Calculated properties

Within PBEsol+DMFT, rhombohedral Ga2Rh3S2 (R-3m) is found to have an electronic specific heat coefficient of 8.330 mJ/(mol K²).
Within r²SCAN, tetragonal Fe5CrSc2B2 (P42_12) is found to have a hull distance of 219 meV/atom, an E_coh per atom of 4.83 eV atom⁻¹, a density of states at the Fermi energy of 0.38 per eV per atom, a γ_bare of 9.0 mJ/(mol K²) and a ρ_calc of 6.07 g/cm^3.
Within r²SCAN, tetragonal InMnAg2S4 (I-4) is found to have a vibrational entropy at 50 K of 54.4 J/(mol K), a vibrational entropy at 100 K of 120.8 J/(mol K), a vibrational entropy at 200 K of 223.2 J/(mol K), a vibrational entropy at 298 K of 295.2 J/(mol K), a vibrational entropy at 600 K of 428.8 J/(mol K) and a vibrational entropy at 1000 K of 529.6 J/(mol K).
orthorhombic Li2CsBS3 (Pnma) was studied in r²SCAN, where its vibrational entropy at 50 K equals 35.0 J/(mol K), its vibrational entropy at 100 K equals 78.4 J/(mol K), its vibrational entropy at 200 K equals 148.4 J/(mol K), its vibrational entropy at 298 K equals 201.6 J/(mol K), its vibrational entropy at 600 K equals 310.1 J/(mol K) and its vibrational entropy at 1000 K equals 396.2 J/(mol K).
orthorhombic Sn2RhY3 (Pnma) was studied in r²SCAN, where its hull distance equals 0.0 meV/atom, its E_coh per atom equals 4.96 eV atom⁻¹, its density of states at the Fermi energy equals 0.40 per eV per atom, its γ_bare equals 5.64 mJ/(mol K²), its ρ_calc equals 6.43 g/cm^3 and its formation energy with SOC equals -0.906 eV atom⁻¹.
Within PBEsol+DMFT, trigonal Ir2MoSi2 (P-3m1) is found to have an electronic specific heat coefficient of 13.655 mJ/(mol K²).
Within r²SCAN, Rh6ZnP4 (P-6m2) is found to have a hull distance of 73 meV/atom, an E_coh per atom of 5.03 eV atom⁻¹, a density of states at the Fermi energy of 0.39 per eV per atom, a γ_bare of 10.0 mJ/(mol K²) and a ρ_calc of 8.97 g/cm^3.
Within PBEsol, half-Heusler SnPtZr is found to have a frequency of the lowest Γ-point optical mode (negative values denote imaginary frequencies) of 168.3 cm⁻¹, an α_V/3 (300 K) of 6.954 ppm/K, a mode-averaged Grüneisen parameter at T = 300 K of 1.666, a heat capacity C_p at 300 K of 72.06 J/(mol K) and an absolute entropy at 298.15 K of 105.06 J/(mol K).
Within r²SCAN, orthorhombic Sn3Ag2La2 (Cmcm) is found to have a hull distance of 9 meV/atom, an E_coh per atom of 3.99 eV atom⁻¹, a density of states at the Fermi energy of 0.26 per eV per atom, a γ_bare of 4.27 mJ/(mol K²), a ρ_calc of 7.64 g/cm^3 and a formation energy with SOC of -0.655 eV atom⁻¹.
orthorhombic AgMg3Ca (Cmmm) was studied in r²SCAN, where its hull distance equals 12 meV/atom, its E_coh per atom equals 2.18 eV atom⁻¹, its density of states at the Fermi energy equals 0.46 per eV per atom, its γ_bare equals 5.45 mJ/(mol K²) and its ρ_calc equals 2.99 g/cm^3.
Within r²SCAN, ScNbCr4 (F-43m) is found to have a hull distance of 205 meV/atom, an E_coh per atom of 3.86 eV atom⁻¹, a density of states at the Fermi energy of 0.40 per eV per atom, a γ_bare of 5.64 mJ/(mol K²) and a ρ_calc of 6.41 g/cm^3.
monoclinic GeSiN2O (Cc) was studied in PET-OMAD-S (machine-learned potential), where its frequency of the lowest Γ-point optical mode (negative values denote imaginary frequencies) equals 177.8 cm⁻¹, its α_V/3 (300 K) equals -0.449 ppm/K, its mode-averaged Grüneisen parameter at T = 300 K equals -0.078, its heat capacity C_p at 300 K equals 77.60 J/(mol K) and its absolute entropy at 298.15 K equals 67.75 J/(mol K).
Within r²SCAN, tetragonal In2Ir2Ni4C (P4/mmm) is found to have a hull distance of 25 meV/atom, an E_coh per atom of 5.11 eV atom⁻¹, a density of states at the Fermi energy of 0.36 per eV per atom, a γ_bare of 7.74 mJ/(mol K²), a ρ_calc of 12.37 g/cm^3 and a formation energy with SOC of -0.078 eV atom⁻¹.
tetragonal Ni8Sb (I4/mmm) was studied in r²SCAN, where its hull distance equals 56 meV/atom, its E_coh per atom equals 4.42 eV atom⁻¹, its density of states at the Fermi energy equals 1.07 per eV per atom, its γ_bare equals 22.59 mJ/(mol K²), its ρ_calc equals 9.55 g/cm^3 and its formation energy with SOC equals 0.000 eV atom⁻¹.
Within PBEsol+DMFT, HfNiP (P-6m2) (+1.2% biaxial strain in the (0001) plane) is found to have an electronic specific heat coefficient of 4.443 mJ/(mol K²).
Within r²SCAN, Pd2Pt3In2 (C2/m) is found to have a hull distance of 74 meV/atom, an E_coh per atom of 4.71 eV atom⁻¹, a density of states at the Fermi energy of 0.50 per eV per atom, a γ_bare of 8.19 mJ/(mol K²), a ρ_calc of 14.85 g/cm^3 and a formation energy with SOC of -0.401 eV atom⁻¹.
Within r²SCAN, cubic PtTi6Sb (Pm-3) is found to have a hull distance of 5 meV/atom, an E_coh per atom of 5.11 eV atom⁻¹, a density of states at the Fermi energy of 0.74 per eV per atom, a γ_bare of 13.92 mJ/(mol K²), a ρ_calc of 7.52 g/cm^3 and a formation energy with SOC of -0.567 eV atom⁻¹.
Within r²SCAN, La2Ga2Al (C2/m) is found to have a hull distance of 27 meV/atom, an E_coh per atom of 4.09 eV atom⁻¹, a density of states at the Fermi energy of 0.46 per eV per atom, a γ_bare of 5.50 mJ/(mol K²) and a ρ_calc of 5.85 g/cm^3.
Within PBEsol+DMFT at 600 K, tetragonal RhBa2O4 (I4/mmm) is found to have a magnetic-ion character at the poorer band edge in DMFT, set to 0 if gapless or if a wide band determines the gap of 0.00 % and an electronic heat capacity coefficient by DMFT of 19.67 mJ/(mol K²).
Within r²SCAN, orthorhombic SnAu (Pnma) is found to have a hull distance of 32 meV/atom, an E_coh per atom of 3.44 eV atom⁻¹, a density of states at the Fermi energy of 0.44 per eV per atom, a γ_bare of 2.06 mJ/(mol K²), a ρ_calc of 11.92 g/cm^3 and a formation energy with SOC of -0.098 eV atom⁻¹. Measurements on SnAu (NiAs type, P63/mmc) find a density of 11.6 g/cm³. Measurements on SnAu (nickel arsenide structure, P63/mmc) find a formation enthalpy of -31 kJ/mol.
Within r²SCAN, orthorhombic ZnPdLa (Pnma) is found to have a hull distance of 0.0 meV/atom, an E_coh per atom of 3.89 eV atom⁻¹, a density of states at the Fermi energy of 0.75 per eV per atom, a γ_bare of 5.31 mJ/(mol K²) and a ρ_calc of 7.99 g/cm^3.
Within PBEsol+DMFT, D022 Pd3V (I4/mmm) (remark: not the ground state) is found to have an electronic specific heat coefficient of 14.244 mJ/(mol K²).
Within PET-OMAD-S (machine-learned potential), tetragonal CdMgTe2 (I-42d) is found to have a frequency of the lowest Γ-point optical mode (negative values denote imaginary frequencies) of 36.62 cm⁻¹, an α_V/3 (300 K) of 9.066 ppm/K, a mode-averaged Grüneisen parameter at T = 300 K of 0.869, a heat capacity C_p at 300 K of 96.40 J/(mol K) and an absolute entropy at 298.15 K of 176.12 J/(mol K).
hexagonal NbScHfB6 (P-6m2) was studied in PBEsol+DMFT, where its electronic specific heat coefficient equals 2.232 mJ/(mol K²).